With r2SCAN meta-GGA, we obtain for Ti$_3$Ni$_4$Bi$_4$ in I-42m a conventional cell volume (22 atoms) of 431.0 Å³.
Calculations on Cu24Al7Sb in Amm2 with r2SCAN meta-GGA yield a unit cell volume of 793.6 Å³ and a number of formula units Z of 2.
Calculations on trigonal Cs$_3$Sb$_2$Br$_9$ in P-3m1 with HSE06 hybrid DFT yield a unit cell volume of 561.3 Å³, a number of formula units Z of 1 and a volume per atom of 40.09 Å³.
With r2SCAN meta-GGA, we obtain for Sc$_5$Si$_2$Te$_2$ in Cmce a unit cell volume (Z = 4) of 771.8 Å³ and a volume per atom of 21.44 Å³.
Calculations on La16Ti15ReGe16 in I-42m with DFT (PBEsol) yield a volume of the conventional unit cell of 2129 Å³ and a number of formula units Z of 2.
Calculations on M-type LuTaO$_4$ in C2/c with SevenNet-0 (machine-learned potential) yield a cell volume V of 288.2 Å³ and a number of atoms in the cell of 24.
With r2SCAN meta-GGA, we obtain for Gd$_2$O$_2$(CO$_3$) in Cmcm a cell volume of 405.1 Å³ and a number of atoms in the cell of 32.
With DFT (PBEsol), we obtain for Pt3Cu3SnSb in Pmm2 a volume of the unit cell (8 atoms) of 123.5 Å³.
With MS-B86bl, we obtain for CoGaSn in F-43m a volume of the conventional unit cell of 203.0 Å³ and a number of atoms in the cell of 12.
With r²SCAN+rVV10, we obtain for BaEuSi4 in P-3m1 a volume of the unit cell (6 atoms) of 137.7 Å³.
With HSE06 hybrid DFT, we obtain for BaYAuSe3 in Cmcm a unit-cell volume (Z = 4) of 644.9 Å³ and a volume per atom of 26.87 Å³.
With AM05, we obtain for RhAgCu$_2$ in P4/mmm a unit cell volume (Z = 1) of 52.67 Å³.
Calculations on KNiPO4·H2O in Pmn21 with r²SCAN+rVV10 yield a conventional cell volume (Z = 2) of 209.8 Å³ and a volume per atom of 10.49 Å³.
With PET-OMat-S (machine-learned potential), we obtain for Mo$_3$Ru$_6$Ni in P3m1 a volume of the unit cell (Z = 1) of 141.8 Å³.
With DFT (PBEsol), we obtain for simple cubic Bi in Pm-3m a conventional cell volume of 33.48 Å³ and a number of atoms in the cell of 1.
Calculations on Ca$_2$Mg$_5$Si$_3$ in P4mm with DFT (PBEsol) yield a cell volume V (Z = 1) of 222.9 Å³.